Simulation summary

La2 Sc1 Y1 [P4/mmm] by DFT-PBEsol => conventional cell volume 124.0 Å³, number of formula units Z 1
ThPdGa [P-62m] by DFT-r2SCAN => unit cell volume (Z = 3) 190.1 Å³
As6 Ge5 Ni3 [I-43m] by DFT-PBE => volume of the unit cell 1058 Å³, number of formula units Z 4, volume per atom 18.90 Å³
PtGeS4 [C2/m] by r2SCAN+rVV10 => unit-cell volume 234.4 Å³, number of formula units Z 2
Al2 Ga1 La2 Sn1 [P-6m2] by TM => unit cell volume 149.6 Å³, number of formula units Z 1
KLiBi2O6 [R3m] by DFT-r2SCAN => unit-cell volume (hexagonal axes) 445.7 Å³, number of formula units Z 3, volume per atom 14.86 Å³
Al1 P1 Pt5 [P4/mmm] by DFT-r2SCAN => unit-cell volume (7 atoms) 104.6 Å³, volume per atom 14.95 Å³
Cd2 Mg3 O5 [C2/m] by r2SCANh => unit cell volume 217.4 Å³, number of formula units Z 2
radium oxide [P63/mmc] by DFT-r2SCAN => unit-cell volume 90.81 Å³, number of atoms in the cell 4, volume per atom 22.70 Å³
AgCu7O4 [P2/m] by DFT-PBEsol => cell volume V (Z = 1) 157.6 Å³
theta-tantalum nitride [P-6m2] by r2SCAN+SOC => unit cell volume 21.51 Å³, number of formula units Z 1
Ba1 O12 Sm2 Ti4 [Pm] by DFT-PBEsol => cell volume V 2055 Å³, number of formula units Z 9, volume per atom 12.02 Å³
Al4P3As [Amm2] by DFT-r2SCAN => volume of the conventional unit cell (16 atoms) 337.8 Å³
Pb4 S4 Se1 Sn1 [Imm2] by DFT-HSE06 => volume of the conventional unit cell (20 atoms) 535.5 Å³
Co1 Fe7 [I4/mmm] by EAM (force field) => cell volume V 186.4 Å³, number of atoms in the cell 16
Cu1 Ge2 Rb1 S5 [P2221] by r2SCAN+rVV10 => volume of the unit cell 393.7 Å³, number of atoms in the cell 18
Ag1 Br1 Ni1 P1 [R3m] by PET-OMat-S (machine-learned potential) => unit cell volume (hexagonal axes, Z = 3) 226.9 Å³, volume per atom 18.91 Å³
barium stannate [R-3] by DFT-HSE06 => volume of the unit cell (hexagonal axes, 30 atoms) 483.9 Å³
Ga2 Se1 Te1 [P63mc] by HSE06+D3 => unit cell volume 223.7 Å³, number of formula units Z 2
Hf3 Rh2 Ta1 [P4/mmm] by DFT-PBEsol => cell volume V 105.9 Å³, number of formula units Z 1
Al2 In3 N5 [R3m] by PET-OMAD-S (machine-learned potential) => volume of the unit cell (hexagonal axes) 402.9 Å³, number of formula units Z 3
selenium [Pm-3m] by DFT-PBEsol => volume of the unit cell 21.65 Å³, number of atoms in the cell 1
N3 Nb2 [Ia-3] by DFT-r2SCAN => unit cell volume 934.4 Å³, number of formula units Z 16
Ag1 Sn1 [P21/m] by r2SCAN+rVV10 => unit cell volume (Z = 2) 86.14 Å³